First-principles data

## monoclinic Cr2Sr3O8 [C2]
r2SCAN+U results
Cr 3d electron count per atom (filled states): 3.9
occupied Cr 3d band centre relative to the VBM: -5.12 eV
O 2p electron count per atom (filled states): 5.0
occupied O 2p band centre relative to the VBM: -4.12 eV

## rhombohedral K2CdSe2O6 [R-3m], potassium antisite on the cadmium site
r2SCAN with HSE06 band edges results
remark: further charges may be stable
(0/-1) charge transition level above the VBM: 1.37 eV
(0/-1) charge transition level below the CBM: 4.10 eV

## tetragonal CdAgNaGeSe4 [I-4]
rev-vdW-DF2 results
remark: doubtful: it includes the strain energy of another functional's geometry
energy relative to the composition-weighted average of Na2CdGeSe4 and Ag2CdGeSe4 in their I-4 forms: -6.498 meV atom⁻¹

## rhombohedral MgSb2Te4 [R-3m]
r2SCAN+SOC results
remark: The undoped crystal's own electrons and holes change the coefficient by 10 μV/K or more up to 10¹⁸ per cm³ at 600 K and up to 10¹⁹ at 900 K, and the second set's often at heavier doping and lower temperature too. Those values, of which some even have their sign reversed, hang on the gap, and on giving electrons and holes the same relaxation time. r2SCAN usually makes a gap too narrow. HSE06 gives these bands a gap of 0.48 eV
S_undoped(300 K) with DOS scattering: -312 μV K⁻¹
S_undoped(600 K) with DOS scattering: -146 μV K⁻¹
S_undoped(900 K) with DOS scattering: -77 μV K⁻¹

## tetragonal Fe2YSi2B [P4/mmm]
DFT (r2SCAN) results
Drude plasma frequency: 3.49 eV
r.m.s. Fermi speed: 4.22 ×10⁵ m/s
product of resistivity and mean free path: 19.3 ×10⁻¹⁶ Ω m²
minimum plasma energy ħω_p: 3.11 eV
maximum Drude plasma frequency: 3.66 eV
resistivity scaling figure of merit ρλ for the best axis: 17.8 ×10⁻¹⁶ Ω m²

## LuBiO4 [P21/c], +1% uniaxial strain along [001]
DFT-PBEsol results
strain energy per atom: 0.746 meV atom⁻¹
tension-positive uniaxial stress: 1.844 GPa

## monoclinic Zn3LiNaO4 [Cm]
DFT (r2SCAN) results
m*_DOS (electrons): 0.30 m_0
effective density of states at the conduction band edge at 300 K: 4.1e+18 cm⁻³
energy separation between the two lowest conduction bands: 3.99 eV
hole effective mass mp*: 2.7 m_0
hole DOS effective mass: 4.5 m_0
effective density of states for holes at T = 300 K: 2.4e+20 cm⁻³

## tetragonal AcOCl(001)/monoclinic Ga2O3(100) junction
r2SCAN+rVV10 results
interface separation energy: 0.334 J/m^2
minimum interfacial distance: 2.74 Å
interface dipole: -0.301 eV

## tetragonal CrMoB2 [I-4m2]
DFT (r2SCAN) results
d ln μ/d ln V of the magnetic moment μ: 3.99
hydrostatic bulk modulus: 273 GPa

## SrBiF7 [P21/m], electrons
HSE06+SOC results
600 K Seebeck coefficient when doped to 1e+18 carriers per cubic centimeter: -573 μV K⁻¹
600 K Seebeck coefficient when doped to 1e+19 carriers per cubic centimeter: -376 μV K⁻¹
600 K Seebeck coefficient when doped to 1e+20 carriers per cubic centimeter: -189 μV K⁻¹
600 K Seebeck coefficient when doped to 1e+21 carriers per cubic centimeter: -54 μV K⁻¹

## orthorhombic NaGe2N3 [Cmc21]
DFT (r2SCAN) results
root mean square displacement (RMSD) of N along the crystallographic a axis at 298 K: 0.074 Å
root mean square displacement (RMSD) of N along the crystallographic b axis at 298 K: 0.072 Å
rms vibrational amplitude of nitrogen in the c direction at 298 K: 0.075 Å

## rhombohedral PbNa3K3Cl8 [R-3m]
r2SCAN+SOC results
valence-band spin-splitting energy: 0.00 meV
spin-splitting coefficient αVB: 0.00 eV Å
spin-orbit-induced spin splitting in the conduction band: 0.00 meV
conduction-band spin-splitting coefficient α: 0.00 eV Å

## melt-quenched amorphous Zr0.63Si0.31Hf0.06Ox
r2SCAN+rVV10 results
remark: a learned potential made the glass; this method failed its lab check; its conductivities tend to be low
thermal conductivity (Allen-Feldman, 600 K): 0.967 W m⁻¹ K⁻¹

## Na2MnN2 [Ibam]
hybrid DFT (HSE06) results
calculated smallest direct gap: 2.59 eV

## orthorhombic AuRbSe [Cmcm], interstitial hydrogen
r2SCAN+rVV10 with HSE06 band edges results
ZPL position for electron capture by a center of charge 0: 1.46 eV
Franck–Condon relaxation energy on electron trapping by the 0 charge state: 0.87 eV
emission peak energy for radiative electron capture in charge state 0: 0.59 eV
PL band width W(300 K) for electron capture by the 0 state: 0.55 eV

## trigonal TiNb2Pb3O9 [P-3m1]
DFT (r2SCAN) results
mean atomic volume: 13 Å3/atom

## Ta3Ni [Pm-3n]
SOGGA results
mean atomic volume: 16 Å3/atom

## orthorhombic NH4MoO6I [Pna21]
r2SCAN+U results
dNN(N–H): 1.02 Å
dNN(Mo–O): 1.71 Å
dNN(I–O): 1.81 Å

## VW3Cr2B4 [Amm2]
DFT (r2SCAN) results
ε2^inter(3 eV): 17
ε2^inter(5 eV): 14

## cubic ScRbCs2Cl6 [Fm-3m]
r2SCAN+rVV10 results
E above hull: 24 meV atom⁻¹
cohesion energy: 3.91 eV per atom
ρ: 3.02 g/cm^3

## orthorhombic Zn4CdTe4Se [Imm2], temperature: 300 K
r2SCAN+rVV10 results
median mean free path (MFP) of heat-conducting phonons: 190 nm
median speed of heat-carrying phonons: 2.0 km/s
median heat-carrier lifetime: 93 ps

## tetragonal FeMgAs [P4/nmm]
r2SCAN+SOC results
magnetocrystalline anisotropy energy per unit volume: -0.45 MJ/m³
anisotropy energy E_ani: -0.14 meV per magnetic atom

## tetragonal Ag2RbCsBr4 [P4/mmm]
r2SCAN+rVV10 shifted to the HSE06 gap results
calculated energy difference ΔE (absorption onset minus band gap): 1.96 eV
E_onset (direct absorption, α = 10/μm): 3.59 eV
direct contribution to the absorption coefficient at 589 nm: 0.00 per μm
η_max of an ideal 0.5 μm thick solar cell (direct transitions only): 1.0 %

## monoclinic Hf2RbCl9 [P2/c]
r2SCAN+rVV10 results
E above hull: 0.0 meV atom⁻¹
cohesion energy: 4.41 eV per atom
ρ: 3.84 g/cm^3
E_form (SOC): -2.239 eV per atom